r2SCAN+rVV10 gives AuBr6InTl2 (space group P1) a conduction-band effective mass of 0.54 m_e.
LDA predicts that a two-dimensional crystal of Hg6S3Se2Te (under an in-plane biaxial strain of +2.4%) has a conduction-band effective mass of 0.22 m_e.
r2SCAN predicts that Ce2Fe2O5S2 (space group I4/mmm) has a conduction-band effective mass of 4.00 m_e.
r2SCAN predicts that Y2O3 (space group P21/m) has a conduction-band effective mass of 1.00 m_e.